DFT results

| formula | measured | method | calculated minimum vertical band gap [eV] |
|---|---|---|---|
| chalcopyrite AgGaTe₂ | band gap 1.32 eV (chalcopyrite, 300 K) | HSE06@PBE | 1.078 |